Formula	Space group	Theory	Remark	Result
BiCrPt6	P4/mmm, #123	DFT (PBEsol)	-	density of states within about 0.2 eV of the Fermi level 1.104 states/eV per atom; spin polarisation near the Fermi level 55.11 %; largest spin moment on one atom 2.715 μB
BiMnSbO6	P-31c	r2SCAN+U	-	shear modulus 73.3 GPa; Young's modulus 190 GPa; Poisson ratio 0.30; density 7.02 g/cm³; hydrostatic bulk modulus 149 GPa; universal anisotropy index 0.56
cubic rhodium (111)/silica (101) (P41212)	-	r2SCAN+rVV10 with HSE06 band edges	this method failed a lab check: a barrier's change between two metals on one substrate	electron barrier 3.63 eV; hole barrier 3.92 eV
AlS3Ti	Pnma, #62	DFT (PBEsol)	-	formation energy -1.12 eV per atom